First-principles data

Crystal; Symmetry; Functional; Remark; Result; lab value
Y2Co15Zn2; R-3m; DFT (r2SCAN); -; "maximum local magnetic moment 1.90 μB; saturation magnetisation μ_0M_s 1.19 T; absolute DOS spin polarization at EF 58 %; energy change from FM to the most stable non-FM ordering 131 meV per magnetic atom"; -
Mn9O10; P2; r2SCAN+U; -; "maximum local magnetic moment 4.01 μB; saturation magnetisation μ_0M_s 0.14 T; energy change from FM to the most stable non-FM ordering -92 meV per magnetic atom"; -
CoI2; Pmc21; r2SCAN+rVV10; -; "maximum local magnetic moment 2.39 μB; saturation magnetisation μ_0M_s 0.00 T; energy change from FM to the most stable non-FM ordering -60 meV per magnetic atom"; -
CrVO3; R-3; DFT-PBE; -; "maximum local magnetic moment 2.22 μB; saturation magnetisation μ_0M_s 0.00 T; absolute DOS spin polarization at EF 0.0 %; energy change from FM to the most stable non-FM ordering -99.2 meV per magnetic atom"; -
siderite (ferrous carbonate); -; DFT (r2SCAN); -; "maximum local magnetic moment 3.43 μB; saturation magnetisation μ_0M_s 0.00 T"; ordered moment = 5 μB (calcite type, for Fe, neutron diffraction)
Sr2MnNbO6; I4/mmm; DFT (r2SCAN); -; "maximum local magnetic moment 3.31 μB; saturation magnetisation μ_0M_s 0.00 T; absolute DOS spin polarization at EF 0.0 %; energy change from FM to the most stable non-FM ordering -12 meV per magnetic atom"; -
ThUC2; R-3m; DFT (r2SCAN); the magnetic order is undecided; "maximum local magnetic moment 0.27 μB; saturation magnetisation μ_0M_s 0.00 T; absolute DOS spin polarization at EF 0.0 %; energy change from FM to the most stable non-FM ordering -2 meV per magnetic atom"; -
Cs2CrO3; Cmcm; r2SCAN+U; -; "maximum local magnetic moment 1.42 μB; saturation magnetisation μ_0M_s 0.00 T; energy change from FM to the most stable non-FM ordering -69 meV per magnetic atom"; -
CsMn2F6; Pnma; r2SCAN+U; -; "maximum local magnetic moment 4.11 μB; saturation magnetisation μ_0M_s 0.73 T; energy change from FM to the most stable non-FM ordering 7 meV per magnetic atom"; -
Li2MnTeO6; R3; r2SCAN+U; -; "maximum local magnetic moment 2.61 μB; saturation magnetisation μ_0M_s 0.00 T; energy change from FM to the most stable non-FM ordering -1 meV per magnetic atom"; -
GdRhC6; R-3m; DFT (r2SCAN); -; "maximum local magnetic moment 7.02 μB; saturation magnetisation μ_0M_s 0.00 T; absolute DOS spin polarization at EF 0.0 %; energy change from FM to the most stable non-FM ordering -13 meV per magnetic atom"; -
In5Cr3O12; I2_13; hybrid DFT (HSE06); -; "maximum local magnetic moment 2.48 μB; saturation magnetisation μ_0M_s 0.45 T; energy change from FM to the most stable non-FM ordering 12 meV per magnetic atom"; -
Na2NiTiO4; P2/m; r2SCAN+U; -; "maximum local magnetic moment 1.68 μB; saturation magnetisation μ_0M_s 0.00 T; energy change from FM to the most stable non-FM ordering -4 meV per magnetic atom"; -
EuIrP; P2_13; DFT (r2SCAN); the magnetic order is undecided; "maximum local magnetic moment 6.72 μB; saturation magnetisation μ_0M_s 1.31 T; absolute DOS spin polarization at EF 79 %; energy change from FM to the most stable non-FM ordering 3 meV per magnetic atom"; -
TiVIr3Zn; P4/nmm; DFT (r2SCAN); -; "maximum local magnetic moment 0.80 μB; saturation magnetisation μ_0M_s 0.00 T; absolute DOS spin polarization at EF 0.0 %; energy change from FM to the most stable non-FM ordering -4 meV per magnetic atom"; -
MnVF7; C2/m; r2SCAN+U; the magnetic order is undecided; "maximum local magnetic moment 3.29 μB; saturation magnetisation μ_0M_s 0.28 T; energy change from FM to the most stable non-FM ordering 0.0 meV per magnetic atom"; -
V2Fe8C; Cmmm; DFT (r2SCAN); -; "maximum local magnetic moment 2.83 μB; saturation magnetisation μ_0M_s 1.70 T; absolute DOS spin polarization at EF 7 %; energy change from FM to the most stable non-FM ordering 72.2 meV per magnetic atom"; -
Cs2CrVF6; C2/m; r2SCAN+U; the magnetic order is undecided; "maximum local magnetic moment 3.07 μB; saturation magnetisation μ_0M_s 0.06 T; energy change from FM to the most stable non-FM ordering -78 meV per magnetic atom"; -
HfTi4Ru3; Im-3m; DFT (r2SCAN); the magnetic order is undecided; "maximum local magnetic moment 0.23 μB; saturation magnetisation μ_0M_s 0.12 T; absolute DOS spin polarization at EF 11 %; energy change from FM to the most stable non-FM ordering 3.9 meV per magnetic atom"; -